compound, space group, method, "ωLO,max [cm-1]"
Sm3TaO7, C2221, r²SCAN, 862
Y(HCO2)3 (yttrium triformate), R3m, r²SCAN, 3068